Simulation summary

monoclinic TiAg2Cu2Te4 in C2, #5 by revPBE0 => onset of strong absorption (10 per μm) 2.724 eV, reflectance at 589 nm 29.44 %, refractive index at 589 nm 3.373, extinction coefficient at 589 nm 0.000, refractive index at 193 nm 2.421, extinction coefficient at 193 nm 1.614
orthorhombic In3Cu2NiZr2Sc in Amm2, #38 by DFT-r2SCAN => mean Bader basin volume (Sc) 11.8 Å³, mean Bader basin volume (Zr) 15.9 Å³, mean Bader basin volume (Ni) 16.0 Å³, mean Bader basin volume (Cu) 19.5 Å³, mean Bader basin volume (In) 21.5 Å³
orthorhombic ordered RuCl2.5Br0.5 in Amm2, #38, chlorine-site sulfur (S_Cl) (site 1 of 3), 1 in 20 by DFT-r2SCAN (remark: doubtful: it includes the strain energy of another functional's geometry) => substitution energy 0.77 eV
La2PdPt4Zn3 in P-4m2 by DFT-r2SCAN => states at Fermi level with spin-orbit coupling 0.40 per eV per atom